Simulation summary

Formula, Space group, Method, Remark, Result
TaSr₂RbO₅, Immm, r2SCAN+D3(BJ)-ATM, -, unit cell volume 287.2 Å³; number of formula units Z 2; volume per atom 15.96 Å³
chalcopyrite copper gallium selenide, -, r2SCAN+D3(BJ), -, unit cell volume (16 atoms) 343.2 Å³
Zn₂Ag₃La, Cmcm, DFT (r2SCAN), -, unit cell volume (24 atoms) 483.8 Å³
CaLaCuAsP, Cm, DFT (PBEsol), -, unit cell volume (30 atoms) 725.2 Å³
SrCu2Sn2Bi4, P21/m, DFT (r2SCAN), -, unit cell volume (Z = 8) 2058 Å³
Ti₂GeC, R3m, MACE-MPA-0 (machine-learned potential), -, unit cell volume (hexagonal axes) 161.2 Å³; number of formula units Z 3
Tl₂SnCl₆ (thallium hexachlorostannate), Fm3̄m, DFT (r2SCAN), -, unit cell volume (36 atoms) 1001 Å³; volume per atom 27.80 Å³
SnCs₂GeF₂Br₄, Pm, WC, -, unit cell volume 295.6 Å³; number of atoms in the cell 10; volume per atom 29.56 Å³
SnTiW₂S₈, C2/m, DFT (PBEsol), -, unit cell volume (Z = 2) 478.3 Å³
Zn₅MgS₃Se₃, P3m1, DFT (PBEsol), -, unit cell volume (Z = 1) 255.7 Å³; volume per atom 21.31 Å³
BaPbTa2Se6, P4/mmm, vdW-DF3-opt1, -, unit cell volume (10 atoms) 254.8 Å³; volume per atom 25.48 Å³
OsSc₂Si, F4̄3m, r2SCAN+rVV10, -, unit cell volume 253.4 Å³; number of atoms in the cell 16; volume per atom 15.84 Å³
CuKO, F4̄3m, PW91, -, unit cell volume (Z = 4) 202.6 Å³
TiMo₂Te₆, C2/m, r2SCAN+rVV10, -, unit cell volume (18 atoms) 484.0 Å³; volume per atom 26.89 Å³
SnInZnCu₃O₆, C2, HSEsol, -, unit cell volume 300.2 Å³; number of formula units Z 2
rhombohedral barium bismuthate, -, MACE-MPA-0 (machine-learned potential), -, unit cell volume (hexagonal axes) 515.7 Å³; number of formula units Z 6; volume per atom 17.19 Å³
LiNa₂OCl, P4/mmm, DFT (r2SCAN), -, unit cell volume 77.70 Å³; number of atoms in the cell 5; volume per atom 15.54 Å³
ZnLaSbS, P4/nmm, SevenNet-l3i5 (machine-learned potential), doubtful: it relaxed to a cell whose proportions differ from the given one's by over 8%, unit cell volume (8 atoms) 200.2 Å³
GeTiO4, Cmmm, PET-OMAD-S (machine-learned potential), -, unit cell volume 118.7 Å³; number of formula units Z 2
Zr₂Br₃Cl₃, P6̄2m, r2SCAN+rVV10, -, unit cell volume (8 atoms) 231.1 Å³; volume per atom 28.89 Å³
PbGeBr₂Cl₂, P1, rev-vdW-DF2, -, unit cell volume (6 atoms) 178.3 Å³; volume per atom 29.72 Å³
cotunnite-type calcium hydride, -, MS2, -, unit cell volume 141.4 Å³; number of atoms in the cell 12; volume per atom 11.78 Å³
MoCuTe₂S₆, P1, r2SCAN+rVV10, -, unit cell volume 1910 Å³; number of formula units Z 8; volume per atom 23.88 Å³
Ag₆CaSb₂, P4/mmm, DFT (PBEsol), -, unit cell volume (9 atoms) 186.6 Å³
ZnCaO₂, P6̄m2, MACE-MPA-0 (machine-learned potential), -, unit cell volume 57.38 Å³; number of atoms in the cell 4
Mn2Ni2N, Cmmm, DFT (PBEsol), -, unit cell volume 102.0 Å³; number of formula units Z 2
GaInSb, P6₃/mmc, hybrid DFT (HSE06), -, unit cell volume 145.8 Å³; number of atoms in the cell 6
Pd2B, P42/mnm, DFT (r2SCAN), -, unit cell volume (Z = 2) 77.76 Å³
Bi₂Ag₂CsRb₃, Pm, DFT (r2SCAN), -, unit cell volume 327.8 Å³; number of formula units Z 1
wurtzite aluminium phosphide, -, r2SCAN+rVV10, -, unit cell volume (4 atoms) 81.64 Å³
Ca2Pt2SiGe, P21, r2SCAN+D3(BJ)+SOC, -, unit cell volume 257.2 Å³; number of atoms in the cell 12
Pt7Cu, Fm-3m, BEEF-vdW, -, unit cell volume 496.1 Å³; number of atoms in the cell 32